Simulation summary

tetragonal As₂Mn₂Sr(105) surface in I4/mmm by r2SCAN meta-GGA -> surface energy per unit area 0.68 J m⁻²
Fe2Pt5Zn in I4/mmm, spins ferromagnetic by mBEEF -> ΔE_f -0.39 eV atom⁻¹
monoclinic As₆Ca₃Hf₂Zr in C2/m by r2SCAN meta-GGA -> V_zz(Hf) -4.86 ×10²¹ V/m², electric field gradient asymmetry η at the hafnium nucleus 0.00, magnitude of the Hf quadrupole coupling constant 396 MHz, highest zero-field quadrupole resonance frequency of the Hf nuclei 84.9 MHz, V_zz(Zr) -1.91 ×10²¹ V/m², electric field gradient asymmetry η at the zirconium nucleus 0.01
tetragonal Pd₂Si₂Sr in P4/nmm by r2SCAN meta-GGA -> density of states at the Fermi level 0.44 per eV per atom